Calculated properties

In the lab, Sb2O3 (Fd-3m) shows a formation enthalpy of -716.1 kJ/mol (cubic, 298 K). With SCAN, we obtain for senarmontite (diantimony trioxide) a formation energy of -1.32 eV per atom.
With r2SCAN, we obtain for Ge1 O8 Si2 Ti1 in P3, #143 a formation energy of -2.74 eV per atom.